monoclinic GaCoSc4 (space group #15) was studied in r2SCAN, where its energy above hull equals 84 meV/atom, its cohesive energy equals 4.26 eV/atom, its states at Fermi level equals 0.68 per eV per atom, its unenhanced Sommerfeld coefficient equals 9.60 mJ/(mol K²) and its density equals 4.15 g/cm³.
Within r2SCAN, Lu2Au2Sn (space group P42/mnm) is found to have an energy above hull of 38 meV/atom, a cohesive energy of 4.62 eV/atom, a states at Fermi level of 0.26 per eV per atom, an unenhanced Sommerfeld coefficient of 3.05 mJ/(mol K²), a density of 13.01 g/cm³ and a formation energy with spin-orbit coupling of -0.893 eV/atom.
tetragonal Ir2Mg2Ba (space group #139) was studied in r2SCAN, where its energy above hull equals 72 meV/atom, its cohesive energy equals 4.22 eV/atom, its states at Fermi level equals 0.16 per eV per atom, its unenhanced Sommerfeld coefficient equals 1.90 mJ/(mol K²), its density equals 8.56 g/cm³ and its formation energy with spin-orbit coupling equals -0.255 eV/atom.
cubic FeNiSr2O6 (space group #225) was studied in r2SCAN+U, where its energy above hull equals 61 meV/atom, its states at Fermi level equals 0.35 per eV per atom, its unenhanced Sommerfeld coefficient equals 8.3 mJ/(mol K²) and its density equals 5.72 g/cm³.
Within r2SCAN, tetragonal InAg4Sr2Ge3 (space group #115) is found to have an energy above hull of 78 meV/atom, a cohesive energy of 3.21 eV/atom, a states at Fermi level of 0.41 per eV per atom, an unenhanced Sommerfeld coefficient of 9.6 mJ/(mol K²) and a density of 6.93 g/cm³.
Within r2SCAN, cubic MnCrMoTi (space group #216) is found to have an energy above hull of 141 meV/atom, a cohesive energy of 4.22 eV/atom, a states at Fermi level of 0.56 per eV per atom, an unenhanced Sommerfeld coefficient of 5.28 mJ/(mol K²) and a density of 7.78 g/cm³.
tetragonal Pt14MnTa (space group #123) was studied in r2SCAN, where its energy above hull equals 36 meV/atom, its cohesive energy equals 6.02 eV/atom, its states at Fermi level equals 1.06 per eV per atom, its unenhanced Sommerfeld coefficient equals 40.0 mJ/(mol K²), its density equals 20.13 g/cm³ and its formation energy with spin-orbit coupling equals -0.335 eV/atom.
Within r2SCAN, A15 Nb3Si (space group Pm-3n) is found to have an energy above hull of 85 meV/atom, a cohesive energy of 6.40 eV/atom, a states at Fermi level of 1.30 per eV per atom, an unenhanced Sommerfeld coefficient of 12.28 mJ/(mol K²) and a density of 7.69 g/cm³. In the lab, it shows a Sommerfeld coefficient of 24 mJ/(mol K²) (A15). In the lab, Nb3Si (Ti3P type, P42/n) shows a density of 7.52 g/cm³ (from lattice parameters).